First-principles data

compound, symmetry, case, method, remark, result
ordered BeCdSe0.5Te1.5, Fmm2, -, mBJ, doubtful, mean electron mass 0.27 m_e
trigonal praseodymium(III) oxide (0001)/cubic boron arsenide (111)B, -, -, r²SCAN+rVV10, -, work of separation 1.33 J/m²; shortest distance across 1.34 Å; interface dipole -1.74 eV
Pd3S8, R-3, -, r2SCAN, -, absorption of a small sphere in water (400 to 700 nm) 28 μm²/μm³; absorption of a small sphere in water (700 to 1350 nm) 8.9 μm²/μm³
Sc3Pd12Al, P4/mmm, -, r2SCAN, -, bulk modulus 164 GPa
KPd2O3, R-3m, at 300 K, r2SCAN, -, median free path (heat carriers) 32 nm; median speed (heat carriers) 2.8 km/s; median lifetime (heat carriers) 11 ps
BaNpF6, Fm-3m, -, r2SCAN, -, magnetisation 0.16 T
lithium zinc antimonide (LiZnSb), P6_3mc, (10-11) facet, r²SCAN+rVV10, -, surface energy 0.70 J/m2
Ca2GeS4, Pnma, -, r²SCAN+rVV10, -, "rms displacement at 298 K (Ca, a) 0.125 Å; rms displacement at 298 K (Ca, b) 0.114 Å; rms displacement at 298 K (Ca, c) 0.112 Å; rms displacement at 298 K (Ge, a) 0.105 Å; rms displacement at 298 K (Ge, b) 0.103 Å; rms displacement at 298 K (Ge, c) 0.086 Å"
FeNbF6, Fm-3m, +1% biaxial strain in the (001) plane, PBEsol, -, lowest optical phonon at the zone centre (negative if imaginary) 50.27 cm⁻¹
spinel zinc aluminum selenide, -, -, HSE06, -, electronic permittivity 6.91; refractive index 2.63; birefringence 0.000; reflectance below the gap 0.201; electronic polarisability 23.5 Å³ per formula unit
K2NaSbCl6, P2_1/c, -, r²SCAN+rVV10 shifted to the HSE06 gap, -, onset of direct absorption at 1 per μm 4.27 eV; theoretical onset above band gap 0.09 eV; onset of direct absorption at 10 per μm 4.39 eV; direct absorption at 589 nm 0.00 per μm; efficiency of an ideal solar cell 0.5 μm thick by direct absorption 0.0 %
Pb2SnS2Cl2, C2/m, -, r2SCAN, -, r2SCAN gap without the coupling 1.44 eV
SrRh2B2, Fddd, holes, HSE06 with spin–orbit coupling, -, Seebeck coefficient at 900 K (doping 1e+18 per cm³) 18 μV/K; Seebeck coefficient at 900 K (doping 1e+19 per cm³) 19 μV/K; Seebeck coefficient at 900 K (doping 1e+20 per cm³) 22 μV/K; Seebeck coefficient at 900 K (doping 1e+21 per cm³) 45 μV/K
Sc3FeRh2, P4/mmm, -, PET-OMat-S (machine-learned potential), -, volume 16.3 Å³/atom
Ba2Ti6O11N2, Cm, -, r2SCAN, -, elastic constant (C44) 87.1 GPa; elastic constant (C55) 52.5 GPa; elastic constant (C66) 84.3 GPa; elastic constant (C15) 5.8 GPa; elastic constant (C25) 2.6 GPa; elastic constant (C35) 13.1 GPa
(100)-oriented K2MoO3S surface, C2/m, "K-terminated, with O beneath, from the bulk band edges", r2SCAN, -, surface electron affinity 0.91 eV